First-principles data

1. Ca2MgAl3Si3P (space group Pm): Meep, on r²SCAN polarization extinction ratio (PER) of the wire grid at 365 nm 47.5 dB, transmission of the wire grid at 365 nm 60 %
2. MgSc5 (space group P-6m2), Lu_Sc (site 1 of 3), 1 in every 20 substituted: r²SCAN mean density of states in a window of roughly ±0.4 eV centred on E_F 1.578 states/eV per atom
3. Sc4GeN3 (space group P6_3/mmc), (10-12) face: r²SCAN+rVV10 electron work function 3.15 eV
4. NaInSTe (space group Cc): GGA-PBEsol Debye temperature from elastic constants 135.5 K
5. InSb (space group P4_2/mnm), (110) face, thickness t = 8.4 Å: GGA-PBEsol electron work function 4.66 eV [experiment: InSb (F-43m): work function = 4.75 eV (single crystal, (110) face, n-type)]
6. Na4Pm3ErS8 (space group R-3m): r²SCAN electron density-of-states effective mass 0.69 m_0, effective density of states for electrons at T = 300 K 1.4e+19 cm^-3, energy separation between the two lowest conduction bands 0.05 eV, valence-band hole effective mass 1.3 m_0, hole DOS effective mass 3.2 m_0, N_V (300 K) 1.4e+20 cm^-3
7. Cu(001)/Ca-terminated CaSnO3(010): r²SCAN+rVV10 (remark: this method failed a lab check: a work of adhesion's change between two substrates) work of separation 1.04 J m-2, work of adhesion (capped at twice the metal surface energy) 1.04 J m-2, contact angle (CA) 119 deg
8. MgSnO2 (space group Pmm2), isolated sheet, 1 ML: SCAN+rVV10 energy of cleavage 0.32 J m-2